DFT results

We ran DFT-PBEsol on BaSr4SnS6 [C2/m] and found that its unit cell volume (Z = 2) is 651.8 Å³ and its volume per atom is 27.16 Å³.
When VNb3 [Fm-3m] is calculated with TPSS, the unit cell volume is 268.1 Å³ and the number of formula units Z is 4.
When PbSr2RhO5 [Immm] is calculated with DFT (LDA), the unit cell volume is 254.0 Å³ and the number of formula units Z is 2.
We ran DFT (LDA) on NbRh3 [Pm-3m] and found that its unit cell volume is 55.86 Å³ and its number of formula units Z is 1.
We ran DFT-PBEsol on Pb2SSe [P4/nmm] and found that its unit cell volume is 215.6 Å³ and its number of formula units Z is 2.
When BaAl2TeO6 [P-1] is calculated with DFT-r2SCAN, the unit cell volume is 1094 Å³ and the number of formula units Z is 8.
We ran DFT-PBEsol on KPbF2Br [Cmcm] and found that its unit cell volume is 443.5 Å³ and its number of formula units Z is 4.
When CdZn3SnO6 [R3m] is calculated with SevenNet-0 (machine-learned potential), the unit cell volume (hexagonal axes) is 434.5 Å³, the number of formula units Z is 3 and the volume per atom is 13.17 Å³.
When Rh3TeS [R3] is calculated with DFT-r2SCAN, the unit cell volume (hexagonal axes) is 264.8 Å³ and the number of atoms in the cell is 15.
When FeP2O6 [C2/c] is calculated with r2SCAN+U, the unit cell volume (72 atoms) is 877.7 Å³ and the volume per atom is 12.19 Å³.
We ran SevenNet-0 (machine-learned potential) on InGa3AsPSb2 [Cm] and found that its unit cell volume is 438.0 Å³ and its number of formula units Z is 2.
We ran DFT-HSE06 on Ta2NbNi [P4/mmm] and found that its unit cell volume (Z = 1) is 64.30 Å³ and its volume per atom is 16.07 Å³.
We ran DFT-PBEsol on CsKPdICl3 [Pm] and found that its unit cell volume is 241.6 Å³, its number of formula units Z is 1 and its volume per atom is 34.51 Å³.
We ran DFT-r2SCAN on Ga5Ge3 [P6/mmm] and found that its unit cell volume (8 atoms) is 146.8 Å³.
When Na3CuI4 [P-43m] is calculated with DFT-PBEsol, the unit cell volume is 308.9 Å³, the number of formula units Z is 1 and the volume per atom is 38.62 Å³.
We ran r2SCAN+rVV10 on Cs2NaLaCl6 [C2/m] and found that its unit cell volume is 645.4 Å³ and its number of atoms in the cell is 20.